First-principles data

Compound  Space group  Functional  Total spin moment [μB per formula unit]
ZrNF  P21/c  r2SCAN meta-GGA  0.00